crystal & space group & functional & volume of the conventional unit cell (16 atoms) [Å³] \\
\hline
stannite Cu2ZnSiTe4 & I-42m & SCAN+rVV10 & 414.4 \\